{"compound": "YRuO3", "space_group": "Pnma", "method": "r²SCAN", "net magnetisation per formula unit [Bohr magnetons]": 0.00}
{"compound": "titanium niobium chromium nitride (TiNbCrN3)", "space_group": "P3m1", "method": "LDA", "remark": "another spin order may be lower", "magnetic moment per formula unit [μB]": 2.01}